| formula | space group | case | theory | remark | Seebeck coefficient at 900 K (doping 1e+18 per cm³) [μV/K] | Seebeck coefficient at 900 K (doping 1e+19 per cm³) [μV/K] | Seebeck coefficient at 900 K (doping 1e+20 per cm³) [μV/K] | Seebeck coefficient at 900 K (doping 1e+21 per cm³) [μV/K] |
|---|---|---|---|---|---|---|---|---|
| potassium aluminum molybdenum oxide (KAlMo2O8) | P-3m1, #164 | conduction electrons | r²SCAN + SOC | The electrons are so heavy that they may hop rather than move in bands, which the calculation assumes | -868 | -669 | -470 | -270 |